Computed values

| Formula | Space group | Theory | L* | Redness (a*) | CIE 1976 b* coordinate | Chroma (C*$_{ab}$) |
|---|---|---|---|---|---|---|
| TiPt7Ge2 | I4/mmm | r²SCAN | 82 | -4 | 4 | 5 |
| As$_2$GaNi$_8$ | Immm, orthorhombic | r²SCAN | 80 | -1 | 11 | 11 |
| CaGaPd$_4$Sn$_2$ | R$\bar{3}$m, rhombohedral | r²SCAN | 79 | 2 | 12 | 12 |
| Ta3NbSe2 | P4mm | r2SCAN+rVV10 | 74 | 2 | 7 | 7 |
| Hf$_4$N$_3$Zn | P6$_3$/mmc, hexagonal | r²SCAN | 81 | 2 | -1 | 2 |
| Ta3Ru | Cmcm | r²SCAN | 84 | 0.00 | 3 | 3 |
| Ba2PdAu | P4/mmm | r²SCAN | 74 | 0.00 | -2 | 2 |
| InSSc$_2$ | R$\bar{3}$m, rhombohedral | r²SCAN | 79 | 0.00 | 11 | 11 |
| Fe$_2$IrNi | I4/mmm, tetragonal | r²SCAN | 85 | 0.00 | -1 | 1 |
| Mo$_5$Rh$_6$W | Cmmm, orthorhombic | r²SCAN | 85 | 0.00 | 0.00 | 0.00 |
| HfNi$_6$Si$_4$ | P$\bar{6}$m2, hexagonal | r²SCAN | 74 | 1 | 2 | 2 |
| LaPdZn2Ga | Imm2 | r²SCAN | 79 | 4 | 3 | 5 |
| Ca$_5$Ga$_4$Mg | P4/mmm, tetragonal | r²SCAN | 82 | 3 | 4 | 5 |
| CrNiRuRh | Pmmm | r²SCAN | 86 | 0.00 | -1 | 1 |
| CoCrNb | Imma, orthorhombic | r²SCAN | 83 | 0.00 | 2 | 2 |
| LiSn | P2/m, monoclinic | r²SCAN | 89 | -2 | 0.00 | 2 |
| Ag$_4$Ca$_3$Pd$_2$ | C2/m, monoclinic | r²SCAN | 80 | 5 | 11 | 12 |
| Pd4PtBi2 | C2/m | r²SCAN | 81 | -1 | 3 | 3 |
| AgIn$_2$Mg$_4$ | Cmmm, orthorhombic | r²SCAN | 89 | 0.00 | -2 | 2 |
| BiS$_4$Sc$_8$ | I4/m, tetragonal | r²SCAN | 74 | 1 | 10 | 10 |
| Al$_3$Hf$_2$Si$_2$ | C2/m, monoclinic | r²SCAN | 78 | 2 | -2 | 3 |
| Au$_6$Ge$_2$Zn | C2/m, monoclinic | r²SCAN | 87 | 0.00 | 4 | 4 |
| Cu2GeSeS2 | Imm2 | r²SCAN | 60 | 3 | -2 | 3 |
| Ir$_2$Nb$_5$V | P$\bar{4}$m2, tetragonal | r²SCAN | 85 | -1 | 2 | 3 |